DFT results

Sr2CePtO6 [P21/c] by r²SCAN -> calculated direct band gap with SOC 1.44 eV
AuBrF6 [P21] by r2SCAN+rVV10 -> calculated direct band gap with SOC 2.42 eV
Sc4N2Te3 [Pnma] by r²SCAN -> calculated direct band gap with SOC 1.26 eV
YVIr2Sb2 [Pmn21] by r²SCAN -> calculated direct band gap with SOC 0.81 eV